When FeMn3Nb2 (P63/mmc) is calculated with r²SCAN, the lowest energy among non-FM spin configurations, referenced to FM is -79 meV per magnetic atom.

When MnCuF4 (C2/m) is calculated with r²SCAN+U (remark: the magnetic order is undecided), the lowest energy among non-FM spin configurations, referenced to FM is -28 meV per magnetic atom.

We ran r²SCAN on PtCo3O6 (R3) and found that its lowest energy among non-FM spin configurations, referenced to FM is 58 meV per magnetic atom.

We ran r²SCAN+U on Ba2NiIrO6 (C2/m) and found that its lowest energy among non-FM spin configurations, referenced to FM is -32 meV per magnetic atom.

When Ba3FeOsO7 (I4mm) is calculated with r²SCAN+U, the lowest energy among non-FM spin configurations, referenced to FM is -159 meV per magnetic atom.

We ran r²SCAN+rVV10 on NiAs-type CrSe (P63/mmc) and found that its lowest energy among non-FM spin configurations, referenced to FM is 18.8 meV per magnetic atom.

When Fe2RbF7 (Pmc21) is calculated with r²SCAN+U, the lowest energy among non-FM spin configurations, referenced to FM is -109.2 meV per magnetic atom.

When GaUSi (Imma) is calculated with r²SCAN, the lowest energy among non-FM spin configurations, referenced to FM is -18 meV per magnetic atom.

When NbFeO4 (P21212) is calculated with r²SCAN+rVV10, the lowest energy among non-FM spin configurations, referenced to FM is -199 meV per magnetic atom.

When LiOsWO6 (P321) is calculated with r²SCAN, the lowest energy among non-FM spin configurations, referenced to FM is -204 meV per magnetic atom.

When TcMnF6 (P42nm) is calculated with r²SCAN, the lowest energy among non-FM spin configurations, referenced to FM is -30 meV per magnetic atom.

We ran r²SCAN+U on BaFeSi2O6 (P4/m) and found that its lowest energy among non-FM spin configurations, referenced to FM is -38 meV per magnetic atom.